Computed values

ScZrV2P2 (I4mm) / PBEsol+DMFT / electronic specific heat coefficient 6.822 mJ/(mol K²)
sinoite (disilicon dinitride oxide) (Si2N2O) / DFT-r2SCAN / min. optical phonon freq. at Γ (imag. as negative) 184.3 cm-1 / linear CTE α_avg (300 K) 1.346 ppm/°C / mode-averaged Grüneisen parameter at T = 300 K 0.292 / heat capacity Cp at 300 K 67.70 J/(mol K) / entropy (298.15 K) 50.80 J/(mol K) [experiment: linear thermal expansion coefficient = 4.3 10⁻⁶/K (ceramic, 298 to 1273 K), standard entropy = 45.35 J/(mol K) (sinoite, 298.15 K)]